DFT results

| Formula | Symmetry | Functional | ΔHf [eV atom⁻¹] | observed |
|---|---|---|---|---|
| orthorhombic CaCd2I4Br2 | Pmmn, No. 59 | r2SCAN+rVV10 | -1.20 | - |
| monoclinic LiB3O5 | P2_1, No. 4 | PBE | -2.24 | Li2B6O10 (Pna21): formation enthalpy -1113.7 kcal/mol (polycrystal, 298 K, solution calorimetry) |
| hexagonal CaPb2F6 | P-62m, No. 189 | r2SCAN | -3.10 | - |
| rhombohedral PbCdS2 | R-3m, No. 166 | r2SCAN | -0.69 | - |
| orthorhombic CrB4 | Immm, No. 71 | SevenNet-l3i5 (machine-learned potential) | -0.33 | - |
| orthorhombic Rb2As3 | Fmmm, No. 69 | r2SCAN | -0.55 | - |
| gamma-AgI | - | r2SCAN+rVV10 | -0.25 | formation enthalpy -14.91 kcal/mol (zinc blende (γ)) |
| Na3SbO4 | P2/c | r2SCAN+rVV10 | -1.88 | Na3SbO4 (phase not stated): formation enthalpy -346.4 kcal/mol |
| tetragonal Zr3CuH4 | P4/mmm, No. 123 | r2SCAN | -0.49 | - |
| orthorhombic Y2TiO5 | Pnma | HSE06 | -3.60 | - |
| scheelite-type AgTcO4 | I4_1/a, No. 88 | r2SCAN+rVV10 | -1.25 | - |
| trigonal Li3TlF6 | P-3c1, No. 165 | r2SCAN | -2.70 | - |
| hexagonal Sr2Ga3Al | P-6m2, No. 187 | r2SCAN | -0.53 | - |
| tetragonal HgAl2S4 | I-4, No. 82 | PET-OMAD-S (machine-learned potential) | -0.85 | - |
| rhombohedral KMgH3 | R-3, No. 148 | HSE06 | -0.23 | - |
| PbFeO(BO3) | Pnma | r2SCAN | -1.91 | - |